formula & space group & method & result \\
\hline
In4GaN5 & R-3m & MACE-MPA-0 (machine-learned potential) & cell volume V (hexagonal axes) 369.1 Å³; number of formula units Z 3 \\
Nb5Al & Cmmm & PBEsol & conventional cell volume (Z = 2) 206.4 Å³ \\
W2VS3Se3 & Cm & rev-vdW-DF2 & volume of the unit cell 341.9 Å³; number of formula units Z 2 \\
Gd2CF & R-3m & r2SCAN & volume of the conventional unit cell (hexagonal axes) 202.4 Å³; number of formula units Z 3 \\
Sr2ZrSnO6 & P4/mmm & rigid-ion Morse (force field) & conventional cell volume 139.6 Å³; number of formula units Z 1 \\
MgIr2Al & Fm-3m & PBEsol & cell volume V 221.5 Å³; number of formula units Z 4 \\
VNi4Pt & F-43m & r2SCAN & conventional cell volume 279.1 Å³; number of formula units Z 4; volume per atom 11.63 Å³ \\
Bi2HgS4 & Fd-3m & r2SCAN & unit-cell volume 1522 Å³; number of atoms in the cell 56 \\
Fe2Ga & P-3m1 & r2SCAN & cell volume 37.14 Å³; number of atoms in the cell 3 \\
ordered NaGaSe1.5Te0.5 & P3m1 & LDA & unit cell volume 432.1 Å³; number of atoms in the cell 16 \\
EuCuOSe & P4/nmm & r2SCAN & volume of the conventional unit cell 140.6 Å³; number of atoms in the cell 8 \\
BiSbSe3 & Immm & r2SCAN & cell volume (20 atoms) 553.2 Å³ \\